## orthorhombic La3Ru2Sn7 (space group No. 65)
r2SCAN results
ε′(633 nm): 3.7
imaginary part of the relative permittivity at 633 nm: 18